According to EAM (force field), Ag₃W (Pmmm, orthorhombic) has a unit-cell volume (4 atoms) of 69.26 Å³.
At the PET-MAD-S 1.6 (machine-learned potential) level, MnP-type ZrTe shows a unit-cell volume of 198.8 Å³, a number of atoms in the cell of 8 and a volume per atom of 24.85 Å³.
At the PET-OMAD-S (machine-learned potential) level, ZnTl₂S₂ (Ibam, orthorhombic) shows a unit-cell volume of 503.4 Å³ and a number of atoms in the cell of 20.
According to mBEEF, PbSi2CGe2 (P3m1) has a unit-cell volume of 120.9 Å³ and a number of formula units Z of 1.
According to BLYP, Pd₂Mo (R3̄m, rhombohedral) has a unit-cell volume (hexagonal axes, Z = 3) of 146.2 Å³.
According to MACE-MPA-0 (machine-learned potential), RuCaSrO₄ (I4mm, tetragonal) has a unit-cell volume of 188.3 Å³ and a number of formula units Z of 2.
According to PET-OMAD-S (machine-learned potential), TaAs (Fdd2) has a unit-cell volume of 273.2 Å³ and a number of formula units Z of 8.
According to r²SCAN, Ga₃LaSrO₇ (Cmm2, orthorhombic) has a unit-cell volume (Z = 4) of 692.6 Å³ and a volume per atom of 14.43 Å³.
At the r²SCAN level, NiTe₂ (R3̄m, rhombohedral) shows a unit-cell volume (hexagonal axes) of 233.5 Å³ and a number of formula units Z of 3.
According to PBEsol, InTi₃N (R3̄m, rhombohedral) has a unit-cell volume (hexagonal axes, Z = 3) of 214.5 Å³.
At the vdW-DF-cx level, Ni₃ScB₂ (P6/mmm, hexagonal) shows a unit-cell volume of 61.73 Å³ and a number of atoms in the cell of 6.
According to r²SCAN, MgPdZn2 (Fm-3m) has a unit-cell volume (16 atoms) of 238.2 Å³.